Simulation summary

- Ca2BeF6 (Immm): PBEsol cell volume V 214.8 Å³, number of atoms in the cell 18
- LiHCl₂ (Cm, #8): r2SCAN+rVV10 cell volume V (8 atoms) 152.5 Å³, volume per atom 19.06 Å³
- Ca₂Ga₃Ge (Cm, #8): r2SCAN+D3(BJ) cell volume V (12 atoms) 248.8 Å³, volume per atom 20.73 Å³
- SrAg₂Si₂ (I4/mmm, #139): r2SCAN cell volume V (Z = 2) 202.0 Å³
- Ta₄GaAlB₂ (P-6m2, #187): r2SCAN cell volume V 119.4 Å³, number of atoms in the cell 8
- double perovskite Ba2YSbO6 (Fm-3m): HSE06 cell volume V (Z = 4) 595.6 Å³
- Ge₃C (P-4m2, #115): revPBE cell volume V 73.26 Å³, number of formula units Z 1, volume per atom 18.32 Å³
- silicon dibromide (Pnma, #62): r2SCAN+rVV10 cell volume V (12 atoms) 370.8 Å³
- Mn₃Be (Pm-3n, #223): r2SCAN cell volume V 95.84 Å³, number of formula units Z 2, volume per atom 11.98 Å³
- ScPdP (Pnma, #62): r2SCAN cell volume V (12 atoms) 189.2 Å³, volume per atom 15.77 Å³
- Pb₂CdS₃ (P-3m1, #164): RPBE cell volume V 156.1 Å³, number of formula units Z 1
- calcium molybdate (P4/nbm, #125): SCAN+rVV10 cell volume V 151.7 Å³, number of formula units Z 2
- NaLaIn2Cl6 (R3): PBEsol cell volume V (hexagonal axes) 925.1 Å³, number of atoms in the cell 30
- PtCoGeSi (P21/m): MACE-MPA-0 (machine-learned potential) cell volume V 113.7 Å³, number of formula units Z 2
- La₂HfZrN₂O₄ (C2, #5): r2SCAN cell volume V 280.9 Å³, number of atoms in the cell 20
- Nb2C (P-3m1): PBE cell volume V 42.45 Å³, number of atoms in the cell 3